[r2SCAN+rVV10] monoclinic Tl3Pb2NpSe6 (C2/m, No. 12): ΔEf = -0.80 eV/atom
[r2SCAN meta-GGA] LaPt4B (P6/mmm): reflectance at a wavelength of 450 nm = 53 %, reflectance at a wavelength of 550 nm = 57 %, reflectance at a wavelength of 633 nm = 60 %, reflectance at a wavelength of 650 nm = 60 %
[r2SCAN+rVV10] triclinic AuPaBr6 (P-1, No. 2): minimum Au–Br interatomic distance = 2.42 Å, minimum Pa–Br interatomic distance = 2.67 Å
[r2SCAN+rVV10] Ba5Sn2Te2 (Cmce): mean Ba Bader volume = 31.4 Å^3, mean Sn Bader volume = 51.0 Å^3, mean Te Bader volume = 55.0 Å^3